| compound | symmetry | theory | result |
|---|---|---|---|
| PtPd$_{6}$Mg | P4/mmm, #123 | r²SCAN | cell volume V 120.6 Å³; number of atoms in the cell 8; volume per atom 15.08 Å³ |
| Zn$_{2}$WTi$_{5}$ | I4/mmm, #139 | r²SCAN+SOC | unit cell volume (Z = 2) 255.4 Å³ |
| dihafnium nitride | Pnnm, #58 | r²SCAN | unit cell volume (Z = 2) 91.90 Å³ |
| Cr$_{4}$C$_{5}$ | I4/m, #87 | MACE-MPA-0 (machine-learned potential) | volume of the unit cell (Z = 2) 154.7 Å³ |